Computed values

## V-Fe-Co-Al compound V<sub>4</sub>FeCo<sub>5</sub>Al<sub>2</sub> [I4/mmm, #139]
AM05 results
density of states within about 0.4 eV of the Fermi level: 1.106 states/eV per atom
spin polarisation near the Fermi level: 26.33 %
largest spin moment on one atom: 1.217 μB

## Pd-Ni compound Pd<sub>5</sub>Ni<sub>7</sub> [Cmmm, #65]
DFT (r2SCAN) results
density of states within about 0.4 eV of the Fermi level: 1.002 states/eV per atom
spin polarisation near the Fermi level: -65.68 %
shear modulus (Hill average): 67.47 GPa
Young's modulus (Hill average): 179.8 GPa
largest spin moment on one atom: 0.962 μB
Poisson's ratio (Hill average): 0.333